Simulation summary

r2SCAN gives rhombohedral barium bismuth oxide a unit cell volume (hexagonal axes) of 498.3 Å³ and a number of formula units Z of 6.
HSE06 predicts that Ba2SrPbPt2O6 [Cm] has a unit cell volume of 396.7 Å³, a number of formula units Z of 2 and a volume per atom of 16.53 Å³.
r²SCAN+rVV10 predicts that Cs3As5O9 [P31m] has a unit cell volume (Z = 1) of 369.4 Å³ and a volume per atom of 21.73 Å³.
r2SCAN gives monoclinic Cd4Ba3O7 [C2/m] a unit cell volume (28 atoms) of 462.6 Å³.